DFT results

InGa$_{3}$Al$_{2}$As$_{6}$ [Cm] was studied in HSE06, where its volume of the conventional unit cell (Z = 2) equals 571.5 Å³ and its volume per atom equals 23.81 Å³.
Within PBEsol, HgGeN$_{2}$ [P3m1] is found to have a volume of the conventional unit cell of 54.91 Å³, a number of formula units Z of 1 and a volume per atom of 13.73 Å³.
InSi32Sb8 [R-3m] was studied in r2SCAN, where its volume of the conventional unit cell (hexagonal axes) equals 3014 Å³ and its number of atoms in the cell equals 123.
MgZr$_{2}$Mo [P4/mmm] was studied in PET-MAD-S 1.6 (machine-learned potential), where its volume of the conventional unit cell equals 84.34 Å³ and its number of atoms in the cell equals 4.
Within CAM-B3LYP, ilmenite-type zinc metatitanate is found to have a volume of the conventional unit cell (hexagonal axes) of 310.0 Å³ and a number of atoms in the cell of 30.
Within EAM (force field), Fe$_{2}$CoNi [Pmmm] is found to have a volume of the conventional unit cell of 45.48 Å³ and a number of formula units Z of 1.
B2 TiRu [Pm$\bar{3}$m] was studied in PBE, where its volume of the conventional unit cell equals 29.21 Å³ and its number of formula units Z equals 1.
Within BEEF-vdW, MgHfPd$_{2}$ [Fm$\bar{3}$m] is found to have a volume of the conventional unit cell of 281.0 Å³, a number of formula units Z of 4 and a volume per atom of 17.56 Å³.
NaEuPO$_{4}$ [P3m1] was studied in r2SCAN+rVV10, where its volume of the conventional unit cell equals 176.1 Å³ and its number of atoms in the cell equals 14.
C15 HfFe2 [Fd-3m] was studied in PET-OMat-S (machine-learned potential), where its volume of the conventional unit cell (Z = 8) equals 335.1 Å³ and its volume per atom equals 13.96 Å³.
Ag$_{2}$HgGeS$_{4}$ [I$\bar{4}$2m] was studied in PBEsol, where its volume of the conventional unit cell equals 358.8 Å³, its number of formula units Z equals 2 and its volume per atom equals 22.43 Å³.
Within r2SCAN, K2CaSnSe4 [P2/m] is found to have a volume of the conventional unit cell of 230.2 Å³ and a number of formula units Z of 1.